## Fe4Ni7Cu [P-1, no. 2]
r²SCAN results
DOS at EF: 0.71 per eV per atom

## TiIrPtAl [I-4m2, no. 119]
r²SCAN results
DOS at EF: 0.13 per eV per atom

## Ca2AuZn3 [Fmmm, no. 69]
r²SCAN results
DOS at EF: 0.46 per eV per atom

## Ca4AlSi3 [Pmm2]
r²SCAN results
DOS at EF: 0.22 per eV per atom

## Ca2Rh2Sn [C2/c, no. 15]
r²SCAN results
DOS at EF: 0.41 per eV per atom

## Sc3ZrFe [Pnma]
r²SCAN results
DOS at EF: 0.75 per eV per atom

## CeTcAsN [P4/nmm, no. 129]
r²SCAN results
DOS at EF: 0.34 per eV per atom

## Mn4ZnInN2 [P-6m2]
r²SCAN results
DOS at EF: 0.32 per eV per atom